Q: What does r2SCAN+rVV10 give for ScCrTaO7 (space group No. 43)?
A: The V/N is 13.2 Å³/atom.

Q: What does r2SCAN+rVV10 give for La6Se5 (space group No. 12) (remark: metallic, and in good metals electrons carry most of the heat)?
A: The ratio of bulk modulus to shear modulus is 2.07, the P-wave velocity V_P is 4.14 km/s, the v_t is 2.24 km/s, the mean acoustic wave velocity is 2.50 km/s, the Debye temp. is 239 K and the κ_min is 0.50 W/(m K).